Calculated properties

Crystal, Symmetry, Theory, Remark, Result
orthorhombic AlYC, Cmcm, r2SCAN+rVV10, -, unit cell volume (12 atoms) 213.5 Å³
tetragonal FeNbN₂, P4̄m2, PBE, doubtful, unit cell volume (4 atoms) 45.46 Å³
orthorhombic ZnSc₂S, Cmcm, PBEsol, -, unit cell volume (Z = 4) 287.5 Å³
Ba5Sb2OSe, P4/mmm, r2SCAN, -, unit cell volume (9 atoms) 336.1 Å³
orthorhombic Cu₃AgI₄, Pmn2₁, r2SCAN, -, unit cell volume 466.7 Å³; number of formula units Z 2
LaIr3, R-3m, PET-OMat-S (machine-learned potential), -, unit cell volume (hexagonal axes) 676.9 Å³; number of atoms in the cell 36; volume per atom 18.80 Å³
monoclinic C₆H₈As₂, P2₁/c, rVV10, -, unit cell volume 346.5 Å³; number of atoms in the cell 32
NiAg2Mn2O6, R-3, PBEsol, not the ground state, "unit cell volume (hexagonal axes, Z = 3) 366.0 Å³; volume per atom 11.09 Å³"
rhombohedral AgScSe₂, R3m, MACE-MPA-0 (machine-learned potential), -, unit cell volume (hexagonal axes) 294.2 Å³; number of formula units Z 3
rock-salt SnSe, Fm3̄m, HSE12s, -, unit cell volume (8 atoms) 215.7 Å³
monoclinic In₄NP₂As, Cm, r2SCAN, -, unit cell volume 375.7 Å³; number of atoms in the cell 16; volume per atom 23.48 Å³
Sc3ZnO, P63/m, r2SCAN, -, unit cell volume 166.9 Å³; number of formula units Z 2